* Y2Mg2Fe (I4/mmm): r²SCAN PDOS(E_F) of yttrium 4d orbitals per eV per atom of Y 0.58, PDOS(E_F) of iron 3d orbitals per eV per atom of Fe 1.40
* AsN2Se2 (#12): r²SCAN+rVV10 PDOS(E_F) of arsenic 4s orbitals per eV per atom of As 0.34, PDOS(E_F) of arsenic 4p orbitals per eV per atom of As 0.029, PDOS(E_F) of nitrogen 2p orbitals per eV per atom of N 0.004, PDOS(E_F) of selenium 4p orbitals per eV per atom of Se 0.74
* NbBeBi (#63): r²SCAN+rVV10 PDOS(E_F) of niobium 4d orbitals per eV per atom of Nb 0.58, PDOS(E_F) of bismuth 6s orbitals per eV per atom of Bi 0.022, PDOS(E_F) of bismuth 6p orbitals per eV per atom of Bi 0.32
* Sr2Rh4ZnAs3 (#115): r²SCAN PDOS(E_F) of strontium 4d orbitals per eV per atom of Sr 0.43, PDOS(E_F) of rhodium 4d orbitals per eV per atom of Rh 0.60, PDOS(E_F) of zinc 3d orbitals per eV per atom of Zn 0.014, PDOS(E_F) of arsenic 4s orbitals per eV per atom of As 0.037, PDOS(E_F) of arsenic 4p orbitals per eV per atom of As 0.49
* SrMg2Au4 (#139): r²SCAN PDOS(E_F) of strontium 4d orbitals per eV per atom of Sr 0.32, PDOS(E_F) of gold 5d orbitals per eV per atom of Au 0.031
* Pd9AuAl2 (#123): r²SCAN PDOS(E_F) of palladium 4d orbitals per eV per atom of Pd 0.82, PDOS(E_F) of gold 5d orbitals per eV per atom of Au 0.23, PDOS(E_F) of aluminum 3p orbitals per eV per atom of Al 0.14
* monoclinic NiCo2Se4 (C2/m): r²SCAN PDOS(E_F) of nickel 3d orbitals per eV per atom of Ni 0.58, PDOS(E_F) of cobalt 3d orbitals per eV per atom of Co 0.37, PDOS(E_F) of selenium 4p orbitals per eV per atom of Se 0.23
* Hf5Fe4Ni (P4/mmm): r²SCAN PDOS(E_F) of hafnium 5d orbitals per eV per atom of Hf 0.35, PDOS(E_F) of iron 3d orbitals per eV per atom of Fe 0.31, PDOS(E_F) of nickel 3d orbitals per eV per atom of Ni 0.43